Computed values

At the DFT-r2SCAN level, the (140) CoPd$_5$Si$_3$ surface (Amm2) shows a surface energy of 1.5 J/m².

According to DFT-HSE06, Ca$_4$CdTe$_5$ (I4/mmm) has a calculated smallest direct gap of 1.465 eV.

According to DFT-r2SCAN, Rh$_2$AuGe (P4/mmm) has an elastic constant (C11) of 279 GPa, an elastic constant (C12) of 156 GPa, an elastic constant (C13) of 160 GPa, an elastic constant (C33) of 251 GPa, an elastic constant (C44) of 70.1 GPa and an elastic constant (C66) of 51.9 GPa.

According to DFT-r2SCAN, La2Zn4GeSi3 (P-4m2) has a field gradient Vzz (La) of 3.01 ×10²¹ V/m², a field gradient's asymmetry (La) of 0.20, a quadrupole coupling size (La) of 15.0 MHz, a highest NQR line (La) of 3.20 MHz, a field gradient Vzz (Ge) of -12.4 ×10²¹ V/m² and a field gradient's asymmetry (Ge) of 0.00.

At the DFT-r2SCAN level, SrDy2S4 (Pnma) (at 600 K) shows a frequency below which heat is carried (50%) of 41 cm-1 and a frequency below which heat is carried (90%) of 104 cm-1.

At the DFT-r2SCAN level, Mg$_2$NbAg$_3$ (P4/mmm) (at the lattice parameters of Mg$_2$NbPd$_3$) shows a resistivity times mean free path, ρλ (along c) of 26.19 10⁻¹⁶ Ω m².

At the optB86b-vdW level, Mg$_4$In$_3$Ga (P4/mmm) (remark: doubtful: it includes the strain energy of another functional's geometry) shows an energy of formation of -0.1 eV per atom.

At the r2SCAN+U level, MgNiO2 (R-3m) shows a gap slope with pressure of 8.0 meV/GPa, a calculated gap slope with log volume of -1.52 eV, a calculated least direct gap slope with log volume of -1.58 eV, a log moment slope with log volume of 0.00 and a hydrostatic bulk modulus of 189 GPa.

At the MEAM (force field) level, Mn$_3$FeCo$_2$Ni$_6$ (Pmm2) (+2% (001) biaxial strain, out-of-plane dimension fixed) shows an energy relative to the unstrained cell of 11.05 meV/atom and a mean in-plane stress, positive in tension of 7.399 GPa.

At the PBEsol+DMFT level, 1T-palladium diselenide shows a largest lasting moment of a d shell in the paramagnet of 0.032 μB, a largest instantaneous moment of a d shell of 0.960 μB and a mass enhancement of the quasiparticles of 1.036.

At the DFT-r2SCAN level, SrGaAsO (P6$_3$mc) shows a rms displacement at 298 K (O, c) of 0.089 Å and a rms displacement at 298 K (O, perpendicular to c) of 0.099 Å.

At the HSE06+BSE level, RbLiCl$_2$ (P4/nmm) (uniaxially strained by +1.6% along [001]) shows a binding energy of the lowest direct exciton of 0.878 eV, an energy of the lowest bright exciton of 5.492 eV and a refractive index at 589 nm with excitons of 1.741.

According to TM, AgInSn$_2$ (P4/mmm) has a density of states within about 0.2 eV of the Fermi level of 0.404 states/eV per atom and a mean Fermi velocity of 9.629 10⁵ m/s.

According to DFT-r2SCAN, CuAu$_6$Al (Cmmm) has an interband ε2 (3 eV) of 8.1 and an interband ε2 (5 eV) of 5.3.

At the DFT-r2SCAN level, KBe$_4$(BO$_3$)$_3$ (P2/c) shows a gap slope with pressure of 64.1 meV/GPa, a calculated gap slope with log volume of -6.84 eV, a calculated least direct gap slope with log volume of -6.82 eV and a hydrostatic bulk modulus of 107 GPa.

According to r2SCAN+rVV10, TiMoTe3F (P3m1) has an elastic constant (C11) of 128 GPa, an elastic constant (C12) of 36.8 GPa, an elastic constant (C13) of 15.3 GPa, an elastic constant (C33) of 42.9 GPa, an elastic constant (C44) of 15.6 GPa and an elastic constant (C14) of 3.2 GPa.